First-principles data

KBaNpS₄ [I4mm] by r2SCAN+rVV10 => spacing between the uppermost valence band and the next one of like spin 0.38 eV
wurtzite beryllium monoxide, Cl atom occupying an O lattice site, in the growth that favours it most by r2SCAN with HSE06 band edges => formation energy for EF in the middle of the band gap 2.86 eV
Hf₃GeB [Cmcm] by r2SCAN => real part of the relative permittivity at 633 nm 3.5, Im(ε) at 633 nm 19
SrCaMnS₃ [Cmcm] by r2SCAN and HSE06 => wavenumber of the most intense infrared band 231 1/cm, integrated intensity of the strongest infrared absorption band 515 km/mol, total IR intensity 1929 km/mol, highest polar longitudinal optical phonon frequency 349 1/cm
AgIn(Se₀.₁₀₄S₀.₈₉₆)₂ [I-42d], random substitutional alloy by r2SCAN+rVV10 => alloy formation energy relative to the end members 1.0 meV per atom, ΔH_mix/[x(1 − x)] 0.021 eV per shared site, crystal density 5.01 g/cc, (V − V_Vegard)/V_Vegard -0.1 %
Y₃PtO [Cmcm] by Eliashberg theory (on r2SCAN's linear response, with PBEsol's spin-orbit correction) => r2SCAN superconducting coherence length in the clean limit, including any spin-orbit correction 211 nm, electron–phonon coupling constant times mean square phonon energy (r2SCAN, including any spin–orbit correction) 129 meV², ω_log (r2SCAN, with any SOC correction) 10.7 meV
Pt₃Ni₂In [P4/mmm] by vdW-DF-C09 (remark: doubtful: it includes the strain energy of another functional's geometry) => formation energy per atom -0.13 eV per atom
Rb₂MgC₂O₆ [R-3m] by HSE06+BSE => binding energy E_bind of the lowest momentum-direct exciton 2.624 eV, BSE refractive index at 589 nm 1.677